Formula; Space group; Method; Result
Ti2GeO6; C222; DFT-LDA; "cell volume 332.4 Å³; number of formula units Z 2"
Al7P2As3Sb2; R3m; r2SCAN meta-GGA; "cell volume (hexagonal axes) 1005 Å³; number of formula units Z 3"
Rh3W2Zn; P4/mmm, no. 123; r2SCAN meta-GGA; "cell volume 85.25 Å³; number of formula units Z 1"
KRbS2SiTe; C2/m, no. 12; r2SCAN+rVV10; cell volume (Z = 4) 775.9 Å³
Ba2Se3; C2/m, no. 12; r2SCAN+rVV10; cell volume (10 atoms) 336.1 Å³
Ba4InO12Ta2Tl; P4/m, no. 83; r2SCAN meta-GGA; "cell volume 292.8 Å³; number of atoms in the cell 20"
Al2O6PbTi; R32, no. 155; MACE-MPA-0 (machine-learned potential); "cell volume (hexagonal axes) 317.5 Å³; number of formula units Z 3; volume per atom 10.58 Å³"
Ac3BiS3; R3c, no. 161; r2SCAN+rVV10; "cell volume (hexagonal axes, 42 atoms) 1223 Å³; volume per atom 29.13 Å³"
AlMg14Sb; P-6m2, no. 187; MACE-MPA-0 (machine-learned potential); "cell volume 359.4 Å³; number of formula units Z 1"
AlO3Pr; R-3c, no. 167; r2SCANh; "cell volume (hexagonal axes) 320.4 Å³; number of atoms in the cell 30"
ordered CdSe0.125Te0.875; P-4m2, no. 115; DFT (PBEsol); cell volume (16 atoms) 533.6 Å³
ordered GaTe0.5Se0.5; P-3m1, no. 164; PBE+D3(BJ); "cell volume 217.4 Å³; number of atoms in the cell 8"